Calculated properties

According to HSEsol, iodine chloride (ICl) (#14) has a calculated energy gap of 2.87 eV.
According to HSE06, BaBi2Te4 (Cmcm) has a calculated energy gap of 0.95 eV.
At the r²SCAN+rVV10 level, GdO4Rb5 (#59) shows a m_e* of 0.47 m0.
At the r²SCAN+U level, AgAsCoO4 (#82) shows an average Bader volume of Ag of 21.1 Å³, an average Bader volume of Co of 11.9 Å³, an average Bader volume of As of 7.5 Å³ and an average Bader volume of O of 15.9 Å³.